First-principles data

| Crystal | Symmetry | Theory | Δn(ω→0) (IPA on HSE06 bands) | n(0) (HSE06, IPA) |
|---|---|---|---|---|
| GaY3O6 | Cmc21, no. 36 | HSE06 with independent particles, at long wavelengths | 0.029 | 1.87 |